Calculated properties

## hexagonal Nb<sub>4</sub>AlC<sub>3</sub>(0001)/hexagonal Ba<sub>4</sub>Ta<sub>2</sub>O<sub>9</sub>(0001) stack
r²SCAN+rVV10 results
remark: this method failed a lab check: work of separation
work of separation: 0.30 J/m²

## scheelite-type barium tungsten oxide, O vacancy (V<sub>O</sub>)
DD-RSH-CAM results
remark: further charges may be stable
transition level above valence band (+2/0): 4.67 eV
transition level below conduction band (+2/0): 3.59 eV